Formula, Space group, System, Method, Remark, Result
hexagonal Hf₃CuAl₃Si₂, P-62m, -, TPSS, -, volume 16.1 Å³ per atom
tetragonal Ba₂CuSi₂O₇, P-42₁m, -, r2SCAN meta-GGA, -, shear modulus 43.0 GPa; Young's modulus 112 GPa; Poisson ratio 0.30; density 4.59 g/cm³; hydrostatic bulk modulus 91.7 GPa; universal anisotropy index 0.18
tetragonal Au₃Ni₅, I-4m2, -, HSE06 hybrid DFT, -, density of states within about 0.2 eV of the Fermi level 0.278 states/eV per atom; spin polarisation near the Fermi level -13.60 %; largest spin moment on one atom 0.982 μB
cubic ordered Hg₀.₇₅Zn₀.₂₅Te, P-43m, (100) slab, "HSE06, as a correction to r2SCAN+rVV10", -, surface ionisation energy by HSE06 5.11 eV; surface electron affinity by HSE06 at the most stable face 4.50 eV
Na3Sc2IrO6, C2/m, -, r2SCAN meta-GGA, -, mean electron mass 3.00 electron masses
monoclinic Y₃Pt₂Si₄, C2/m, -, r2SCAN meta-GGA, -, bulk modulus 117 GPa
trigonal Ca₃P₆O₆N₈, P-3, -, r2SCAN shifted to the HSE06 gap, -, onset of direct absorption at 1 per μm 6.37 eV; calculated onset above band gap 0.60 eV; onset of direct absorption at 10 per μm 6.94 eV; direct absorption at 589 nm 0.00 per μm; efficiency of an ideal solar cell 0.5 μm thick by direct absorption 0.0 %
InGaZnO4, R3m, "Pb substituting for In, 1 in 4", AM05, doubtful: it includes the strain energy of another functional's geometry, substitution energy 2.24 eV
rhombohedral LaSeF, R-3m, -, r2SCAN meta-GGA, -, lowest optical phonon at the zone centre (negative if imaginary) 26.45 cm⁻¹; mean lattice thermal conductivity at 300 K 3.428 W/(m K); lattice thermal conductivity across the c axis at 300 K 3.715 W/(m K); lattice thermal conductivity along the c axis at 300 K 2.855 W/(m K); mean lattice thermal conductivity at 300 K with a single isotope of each element 3.451 W/(m K)
monoclinic Na₂PbNiO₄, C2/c, -, r2SCAN+U, -, density 6.62 g/cm³; energy above competing phases 47 meV/atom
orthorhombic ScPtZn, Cmcm, "(001) slab, top layer ScPt, then Zn", r2SCAN meta-GGA, -, work function 3.64 eV
monoclinic Lu₂TaNbO₈, C2, -, SevenNet-l3i5 (machine-learned potential), -, shear modulus (Hill average) 64.94 GPa; Young's modulus (Hill average) 170.7 GPa; highest zone-centre vibration of the computed cell 789.8 cm⁻¹; energy of mixing from LuTaO4 and LuNbO4 in the C2/c structure 0.578 meV/atom; Poisson's ratio (Hill average) 0.314; longitudinal speed of sound in a polycrystal 5.272 km/s
triclinic Na₂Mg(SO₃)₂·2H₂O, P-1, -, HSE06 hybrid DFT, -, calculated least direct gap 6.66 eV; calculated band gap with spin-orbit coupling 6.64 eV
rhombohedral Rb₂Zr(IO₃)₆, R-3, at 300 K, r2SCAN meta-GGA, -, median free path (heat carriers) 12 nm; median speed (heat carriers) 1.8 km/s; median lifetime (heat carriers) 5.7 ps
triclinic ZnGa₂Te₂S₂, P1, -, r2SCAN+rVV10, without LO-TO splitting, top optical phonon 333 cm⁻¹
monoclinic GeP, C2/m, -, HSE06 + SOC, -, undoped conductivity over relaxation time (600 K) 0.00018 ×10¹⁸ per Ω m s; undoped conductivity over relaxation time (900 K) 0.012 ×10¹⁸ per Ω m s